First-principles data

r²SCAN shifted to the HSE06 gap run on ZnCaSrN₂ in I4mm finished: calculated onset above band gap = 0.70 eV, onset of direct absorption at 10 per μm = 2.67 eV, direct absorption at 589 nm = 0.082 per μm, efficiency of an ideal solar cell 0.5 μm thick by direct absorption = 10.7 %